trigonal Pu₂AsO₂ (space group P3̄m1, trigonal) by DFT-r2SCAN => total spin moment 0.00 μB/formula unit
orthorhombic Fe₃CoB₂ (space group Pma2, orthorhombic) by DFT-r2SCAN => total spin moment 8.42 μB/formula unit
rhombohedral BiRuLa₂O₆ (space group R3, rhombohedral) by SCAN (remark: another spin order may be lower) => total spin moment 1.0 μB/formula unit
orthorhombic Ca₂Zn₃Ga₅ (space group Ibam, orthorhombic) by r²SCAN+rVV10 => total spin moment 0.00 μB/formula unit
Ca2Pd2Ag (space group Immm) by DFT-r2SCAN => total spin moment 0.00 μB/formula unit
tetragonal RbAgS₂ (space group P4/mbm, tetragonal) by r²SCAN+rVV10 => total spin moment 0.00 μB/formula unit
monoclinic BaTi₁₅C₁₂O₆ (space group C2/m, monoclinic) by DFT-r2SCAN => total spin moment 0.00 μB/formula unit
Mn4AlBi2Sb2 (space group P42/m) by DFT-r2SCAN => total spin moment 15.00 μB/formula unit